With r²SCAN, we obtain for potassium tetracyanopalladate(II) [P21/c] an energy above the ground-state hull of 94 meV atom⁻¹, a cohesive energy per atom of 5.22 eV/atom and a ρ of 2.15 g/cc. Calculations on ThSi2-type yttrium disilicide [I41/amd] (+1.5% biaxial strain in the (001) plane) with r²SCAN yield a N(E) within ~0.2 eV of E_F of 0.439 states/eV per atom, a strain energy per atom of 2.022 meV atom⁻¹ and a mean in-plane normal stress in the tension-positive convention of 0.707 GPa. With r2SCAN+rVV10, we obtain for amorphous B0.54N0.46 (density 2.151 g/cm³) (remark: a learned potential made the glass) a system pressure of -1.5 GPa. With r²SCAN, we obtain for Zr3Co2PtAl3 [P-62m] a theoretical electronic band gap of 0.0 eV. Calculations on CaTh(BO3)2 [R-3] with r²SCAN yield a valence-band hole effective mass within the ab plane of 4.8 mₑ and a c-axis hole mass m_h,c of 5.3 mₑ. With r2SCAN+rVV10, we obtain for C4H12ORe [C2/c] a stiffness coefficient c44 of 9.9 GPa, a stiffness coefficient c55 of 7.0 GPa, a stiffness coefficient c66 of 8.9 GPa, a stiffness coefficient c15 of 0.3 GPa, a stiffness coefficient c25 of -0.1 GPa and a stiffness coefficient c35 of -0.1 GPa. With r2SCAN+rVV10, we obtain for TlPbRuCl6 [P-31c] a theoretical E_g^dir of 0.28 eV and a theoretical fundamental gap including spin–orbit effects of 0.00 eV. With r²SCAN, we obtain for PdCu6Ge [P-6m2] (remark: metallic, and in good metals electrons carry most of the heat) an electron thermal conductivity k_e at 300 K (WF law) of 84 W/(m·K), a K/G of 3.31, a speed of sound (longitudinal) of 4.85 km s⁻¹, a sound velocity v_T (shear mode) of 2.25 km s⁻¹, a v_m of 2.54 km s⁻¹, a Debye temperature of 327 K and a minimum phonon thermal conductivity of 0.97 W/(m·K). Calculations on LaCu12Be [Fm-3c] with r²SCAN yield a volume per atom of 13 A^3/atom. With r²SCAN, we obtain for Ag5Zn [R32] an interband part of Im ε(ω) at a photon energy of 0.5 eV of 40, an interband part of Im ε(ω) at a photon energy of 0.75 eV of 20, an interband part of Im ε(ω) at a photon energy of 1 eV of 18, an interband part of Im ε(ω) at a photon energy of 1.25 eV of 25, an interband part of Im ε(ω) at a photon energy of 1.5 eV of 15 and an interband part of Im ε(ω) at a photon energy of 2 eV of 4.1. With HSE06, we obtain for Na4Zr2Si3O12 [R-3c] a theoretical electronic band gap of 6.1 eV. Calculations on CsPr2Ag3Te5 [Cmcm] (at 300 K) with r2SCAN+rVV10 yield a Λ_median of heat-carrying phonons of 27 nm, a median v_g of heat-carrying phonons of 1.4 km s⁻¹ and a median phonon scattering time for heat-carrying modes of 15 ps.